{"formula": "CaWO4", "sg": "P2/c", "xc": "r2SCAN", "electron–LO-phonon coupling constant αe": 5.15, "electron polaron stabilization energy [meV]": 326, "Fröhlich coupling constant α for holes": 5.62, "mean energy of the longitudinal polar phonons [meV]": 59}